First-principles data

HgZn3S4 (P-43m), P-42m order
functional: Stillinger-Weber (force field)
energy relative to the P-43m ordering: 0.003 meV per atom